Simulation summary

| crystal | symmetry | theory | remark | result |
|---|---|---|---|---|
| SrVF₆ | R-3m | BLYP | another spin order may be lower | magnetic moment 1.00 μB per formula unit |
| Ge₂Ir₄O₃ | P-1 | r2SCAN | the magnetic order is undecided | magnetic moment per formula unit 0.00 μB |
| La₂MgZrO₆ | R-3 | r2SCAN | - | magnetic moment 0.00 μB/formula unit |
| Nd₃Ni₁₃B₂ | P6/mmm | RPBE | in its own antiferromagnetic order; 4f moments left out | total spin moment 0.00 μB/formula unit |
| K2PbF6 | P-3m1 | r2SCAN | - | net moment per formula unit 0.00 μB |
| CdBe₂Se₃ | Cmc2₁ | r2SCAN+rVV10 | - | magnetic moment per formula unit 0.00 μB |
| RuWO5 | I4mm | LDA | - | net magnetic moment 0.01 μB/formula unit |
| CrOs₂Be | Fm-3m | r2SCAN | the magnetic order is undecided | total spin moment 0.4 μB per formula unit |